DFT results

PBEsol gives orthorhombic YIrSi in Pnma a unit cell volume (12 atoms) of 210.1 Å³ and a volume per atom of 17.51 Å³.